First-principles data

At the DFT (r2SCAN) level, Co2O(PO4) in I41/amd shows a unit-cell volume of 343.0 Å³ and a number of atoms in the cell of 32.
At the r2SCAN+rVV10 level, CaCl2 (calcium dichloride) in P-3m1 shows a conventional cell volume (Z = 1) of 82.71 Å³.